First-principles data

Task: estimate the r²SCAN result for B20 AlPt [P2_13].
Answer: volume of the unit cell (8 atoms) 116.1 Å³

Task: estimate the SevenNet-0 (machine-learned potential) result for NbCs2O3F [I4mm].
Answer: volume of the unit cell (Z = 2) 275.9 Å³

Q: What does rev-vdW-DF2 give for PbO [P6_3mc]?
A: The volume of the unit cell is 86.44 Å³, the number of atoms in the cell is 4 and the volume per atom is 21.61 Å³.

Q: What does r2SCAN+rVV10 give for C10H16BrCuN4Se2 [C2/c]?
A: The volume of the unit cell (Z = 4) is 1473 Å³.

Q: What does GGA-PBEsol give for Cu3SbTe4 [I-42m]?
A: The volume of the unit cell is 434.0 Å³ and the number of atoms in the cell is 16.

Task: estimate the r2SCAN+U result for NiCu2K2F6 [C2/m].
Answer: volume of the unit cell 323.6 Å³ and number of formula units Z 2

Task: estimate the r²SCAN result for Sr3(BO3)2 [R-3c].
Answer: volume of the unit cell (hexagonal axes, Z = 6) 889.7 Å³ and volume per atom 13.48 Å³

Q: What does MACE-MPA-0 (machine-learned potential) give for Fe2LaGe2 [I4/mmm]?
A: The volume of the unit cell is 177.4 Å³ and the number of formula units Z is 2.

Task: estimate the r2SCAN+rVV10 result for AlBe13 [Fm-3c].
Answer: volume of the unit cell (Z = 8) 1001 Å³

Task: estimate the r²SCAN result for cubic V2HfO7 [Pa-3].
Answer: volume of the unit cell (Z = 4) 698.8 Å³ and volume per atom 17.47 Å³

Task: estimate the MACE-MPA-0 (machine-learned potential) result for DyPdCu3Au [R3m].
Answer: volume of the unit cell (hexagonal axes, Z = 3) 288.5 Å³

Q: What does r²SCAN give for Pd3B [Pnma]?
A: The volume of the unit cell is 203.4 Å³ and the number of formula units Z is 4.

Task: estimate the r²SCAN result for ZrTiSi2 [Amm2].
Answer: volume of the unit cell 130.4 Å³, number of atoms in the cell 8 and volume per atom 16.30 Å³

Task: estimate the r2SCAN+U result for LiMnF4·H2O [Pnma].
Answer: volume of the unit cell 353.5 Å³ and number of formula units Z 4

Task: estimate the GGA-PBEsol result for TaGaBa2O6 [Fm-3m].
Answer: volume of the unit cell (Z = 4) 517.6 Å³ and volume per atom 12.94 Å³

Task: estimate the r2SCAN+U result for Sr2FeTaO6 [P21/c].
Answer: volume of the unit cell (Z = 2) 250.6 Å³

Task: estimate the GGA-PBE result for NbTaLu2O8 [C2].
Answer: volume of the unit cell 293.4 Å³, number of formula units Z 2 and volume per atom 12.22 Å³

Q: What does GGA-PBE give for L12 Au3Pd?
A: The volume of the unit cell (Z = 1) is 68.92 Å³.

Task: estimate the GGA-PBEsol result for LaSb2O4Cl [P4/mmm].
Answer: volume of the unit cell (8 atoms) 129.7 Å³

Q: What does PBE0 give for TaSm3O7 [Cmcm]?
A: The volume of the unit cell (44 atoms) is 608.5 Å³ and the volume per atom is 13.83 Å³.

Q: What does PET-OMAD-S (machine-learned potential) give for MoVTi2N4 [P-6m2]?
A: The volume of the unit cell (Z = 1) is 74.22 Å³.

Task: estimate the LDA result for GaCuBr4 [C2/m].
Answer: volume of the unit cell 281.7 Å³ and number of atoms in the cell 12

Q: What does HSE give for Mo2LuLiO8 [I-4]?
A: The volume of the unit cell (Z = 2) is 286.3 Å³.

Q: What does r²SCAN give for Ti3O5 [Cmcm]?
A: The volume of the unit cell (32 atoms) is 369.3 Å³.